monoclinic Ca2Fe2Si2N [C2/m, No. 12] | r2SCAN | relative change in magnetic moment per unit volumetric strain, (dM/M)/(dV/V): 1.54 | modulus of hydrostatic compression: 86.2 GPa
tetragonal Ni5GeAs [P4/mmm, No. 123] | OFR2 | mean density of states in a window of roughly ±0.2 eV centred on E_F: 0.606 states/eV per atom
BeCdSi2As4 [I-4], -1.5% uniaxial strain along [001] | HSE06 | calculated smallest direct gap: 1.826 eV | strain energy: 1.276 meV per atom | uniaxial tensile stress (negative in compression): -1.256 GPa
cubic ZrTiC [F-43m, No. 216] | r2SCAN | ΔE_f: -0.70 eV per atom
CaPaAsO2 [I4mm] | r2SCAN | hole effective mass in the ab plane: 0.32 mₑ | hole mass parallel to the c-axis: 3.9 mₑ
tetragonal TaB2 (tantalum diboride) [I4_1/amd, No. 141] | r2SCAN | interband contribution to ε_2 at 0.5 eV: 68 | interband contribution to ε_2 at 0.75 eV: 51 | interband contribution to ε_2 at 1 eV: 41 | interband contribution to ε_2 at 1.25 eV: 35 | interband contribution to ε_2 at 1.5 eV: 28 | interband contribution to ε_2 at 2 eV: 17
La2Rh2Zn [C2/c], (001) surface, 11.5 Å film | HSE06 | workfunction: 3.31 eV
Ba3P4O13 [P-1] | HSE06 | calculated smallest direct gap: 7.12 eV | calculated E_g (with SOC): 7.12 eV